ScNbO4 (Pnc2), Ti on Nb's site by r2SCAN with HSE06 band edges => ε(+2/+1) − Ev 0.75 eV, Ec − ε(+2/+1) 4.17 eV, ε(+1/0) − Ev 0.89 eV, Ec − ε(+1/0) 4.03 eV
In2GeS4 (Pnma), Sn on In's site, site 4c at 0.07 0.25 0.1 by HSE => ε(+1/0) − Ev 0.94 eV, Ec − ε(+1/0) 0.36 eV, ε(0/-1) − Ev 1.02 eV, Ec − ε(0/-1) 0.27 eV
Zn2Ge2As3P (C2), Al on Zn's site by r2SCAN with HSE06 band edges (remark: further charges may be stable) => ε(+1/0) − Ev 1.34 eV, Ec − ε(+1/0) 0.01 eV
Ba2GeO4 (P21/c), Fe on Ge's site by HSE => ε(+2/+1) − Ev 0.64 eV, Ec − ε(+2/+1) 5.18 eV, ε(+1/0) − Ev 1.43 eV, Ec − ε(+1/0) 4.39 eV, ε(0/-1) − Ev 2.21 eV, Ec − ε(0/-1) 3.61 eV
Na2SiO2(OH)2·4H2O (P-1), Al replacing Si by r2SCAN+rVV10 with HSE06 band edges => ε(0/-1) − Ev 2.41 eV, Ec − ε(0/-1) 4.00 eV
β-magnesium molybdate, Nb replacing Mo, Wyck. 4i, x/a = 0.27, y/b = 0, z/c = 0.91 by DD-RSH-CAM => ε(0/-1) − Ev 2.93 eV, Ec − ε(0/-1) 4.26 eV
N1 O1 Se2 Tb3 (C2/m), O vacancy by DD-RSH-CAM (remark: further charges may be stable; 4f levels left out) => ε(+2/+1) − Ev 1.96 eV, Ec − ε(+2/+1) 1.33 eV, ε(+1/0) − Ev 2.59 eV, Ec − ε(+1/0) 0.69 eV
calcium pyrovanadate (C2/m), La replacing Ca by r2SCAN with HSE06 band edges (remark: further charges may be stable) => ε(+1/0) − Ev 3.61 eV, Ec − ε(+1/0) 1.16 eV